{"compound": "BiFeV", "space_group": "P63/mmc, no. 194", "method": "PBEsol", "remark": "doubtful; another spin order may be lower", "total magnetic moment [μB per formula unit]": 1.48}
{"compound": "MnCo3Ga4", "space_group": "I4/mmm", "method": "r2SCAN", "total magnetic moment [μB per formula unit]": 0.00}
{"compound": "NpPdCsSe3", "space_group": "Cmcm, no. 63", "method": "r²SCAN+rVV10", "total magnetic moment [μB per formula unit]": 2.39}
{"compound": "CrCoLa2O6", "space_group": "R-3, no. 148", "method": "PBEsol", "total magnetic moment [μB per formula unit]": 3.0}
{"compound": "Ag2ZnSe2", "space_group": "P-4m2", "method": "r²SCAN+rVV10", "total magnetic moment [μB per formula unit]": 0.00}
{"compound": "EuOI", "space_group": "P4/nmm, no. 129", "method": "rev-vdW-DF2", "total magnetic moment [μB per formula unit]": 6.00}
{"compound": "Sn4AgPt3", "space_group": "P-3m1, no. 164", "method": "r2SCAN", "total magnetic moment [μB per formula unit]": 0.00}
{"compound": "VBO4", "space_group": "P3121, no. 152", "method": "r2SCAN", "total magnetic moment [μB per formula unit]": 0.00}
{"compound": "AmCoCu2Ba2O7", "space_group": "Pmm2, no. 25", "method": "r²SCAN+U", "total magnetic moment [μB per formula unit]": 0.00}
{"compound": "Cr2Tm2O7", "space_group": "I41/a, no. 88", "method": "r²SCAN+U", "remark": "4f moments left out", "total magnetic moment [μB per formula unit]": 4.00}
{"compound": "Cr7VC4O4", "space_group": "Cm, no. 8", "method": "PBEsol", "remark": "doubtful: the cells may be in different spin or electronic states, so their differences needn't come from the stated change; another spin order may be lower", "total magnetic moment [μB per formula unit]": 1.16}
{"compound": "Mn10Al11Si9", "space_group": "P4", "method": "r2SCAN", "total magnetic moment [μB per formula unit]": 0.98}
{"compound": "Pd5Fe4V", "space_group": "P4/mmm, no. 123", "method": "r2SCAN", "total magnetic moment [μB per formula unit]": 0.00}
{"compound": "Ir2Mg2B", "space_group": "Immm, no. 71", "method": "PBEsol", "total magnetic moment [μB per formula unit]": 0.00}
{"compound": "low-temperature 4H-MnSrO3", "method": "PBE", "remark": "not the ground state", "total magnetic moment [μB per formula unit]": 3.0}
{"compound": "Fe11Si", "space_group": "Cmmm", "method": "r2SCAN", "total magnetic moment [μB per formula unit]": 28.01}